Within r²SCAN, rhombohedral Ba4N2HI (R-3m, rhombohedral) is found to have a volume of the conventional unit cell (hexagonal axes, 24 atoms) of 669.7 Å³ and a volume per atom of 27.91 Å³.

cubic Lu2NiRu (Fm-3m, cubic) was studied in PBEsol, where its conventional cell volume (Z = 4) equals 279.2 Å³.

monoclinic LaY6LuSi8 (Cm, monoclinic) was studied in mBEEF, where its unit-cell volume (32 atoms) equals 702.8 Å³ and its volume per atom equals 21.96 Å³.

rhombohedral CeTa3S6 (R32, rhombohedral) was studied in r²SCAN, where its unit cell volume (hexagonal axes) equals 631.5 Å³ and its number of atoms in the cell equals 30.

trigonal Co3CuAl2 (P3m1, trigonal) was studied in r²SCAN (remark: doubtful), where its cell volume V equals 72.61 Å³, its number of atoms in the cell equals 6 and its volume per atom equals 12.10 Å³.

orthorhombic BaGa2Se4 (Cccm, orthorhombic) was studied in LDA, where its cell volume V (Z = 4) equals 762.0 Å³.

α-aluminum oxide was studied in RPBE, where its volume of the unit cell (hexagonal axes, Z = 6) equals 266.1 Å³ and its volume per atom equals 8.869 Å³.

Within r²SCAN, orthorhombic MgSiN2 (Pna21) is found to have a unit cell volume (Z = 4) of 169.2 Å³.

Within HSE12s, Heusler NbRu2Ga (Fm-3m) is found to have a cell volume (Z = 4) of 229.0 Å³.

Within r²SCAN, tetragonal magnesium antimonate (P-421m, tetragonal) is found to have a volume of the unit cell of 207.2 Å³ and a number of formula units Z of 2.

tetragonal MoNi9As2 (P4/mmm, tetragonal) was studied in PBEsol, where its unit cell volume (12 atoms) equals 135.4 Å³ and its volume per atom equals 11.28 Å³.

tetragonal ScMn2Al5 (I4/mmm, tetragonal) was studied in r²SCAN, where its volume of the conventional unit cell equals 247.1 Å³ and its number of formula units Z equals 2.

orthorhombic KInH2 (Cmcm, orthorhombic) was studied in r²SCAN (remark: doubtful: two programs disagree under PBEsol), where its volume of the unit cell equals 346.6 Å³, its number of formula units Z equals 4 and its volume per atom equals 21.66 Å³.

SrBa (Pm-3m) was studied in TM, where its volume of the conventional unit cell equals 115.1 Å³ and its number of atoms in the cell equals 2.

monoclinic ScGaO3 (C2/m, monoclinic) was studied in PET-OMat-S (machine-learned potential), where its conventional cell volume equals 243.7 Å³ and its number of atoms in the cell equals 20.

rhombohedral Ag3O2 (R-3m, rhombohedral) was studied in HSE06, where its cell volume (hexagonal axes, Z = 3) equals 263.2 Å³.

α-manganese tetrafluoride was studied in HSE06, where its cell volume V (Z = 16) equals 1060 Å³ and its volume per atom equals 13.25 Å³.

Si2GeN4 (P1) was studied in r²SCAN, where its unit cell volume (28 atoms) equals 309.6 Å³.

Within PBE, Zr2Ni3Si4 (Cmce) is found to have a cell volume V (Z = 4) of 495.0 Å³.

Within r²SCAN, orthorhombic Mg2MnH7 (Cmme, orthorhombic) is found to have a cell volume V of 289.6 Å³ and a number of formula units Z of 4.

orthorhombic V6MnCo (Cmmm, orthorhombic) was studied in MACE-MPA-0 (machine-learned potential), where its unit cell volume equals 606.8 Å³ and its number of atoms in the cell equals 48.

monoclinic BiCu2O3 (P21/m, monoclinic) was studied in r²SCAN+U+rVV10, where its unit cell volume (12 atoms) equals 166.0 Å³ and its volume per atom equals 13.83 Å³.

Within MACE-MPA-0 (machine-learned potential), tetragonal Cr3SiP (P-421m, tetragonal) is found to have a unit cell volume (10 atoms) of 132.9 Å³ and a volume per atom of 13.29 Å³.

tetragonal Cs4TaNb3N8 (P-4, tetragonal) was studied in r²SCAN, where its volume of the unit cell equals 340.3 Å³ and its number of formula units Z equals 1.